DFT results

Crystal; Space group; Method; Valence-band separation E_v1 − E_v2 [eV]
SrAgScSe2S; Cmcm; r²SCAN; 0.09
rhombohedral BaCaPI; R3m; r2SCAN+rVV10; 0.00
tetragonal cesium hexabromobismuthate(III) (Cs₃BiBr₆); P4₂/m; r2SCAN+rVV10; 0.00
tetragonal CsPbI₂Cl; P4/mmm; r2SCAN+rVV10; 1.17
monoclinic BaCu₂H₄; Cc; r²SCAN; 0.64
Ba3PbF8; I4/mmm; r²SCAN; 1.17
rhombohedral KNaIn₂Br₆; R3; r2SCAN+rVV10; 1.40
monoclinic SrTi(PO₄)₂; C2/c; r²SCAN; 0.00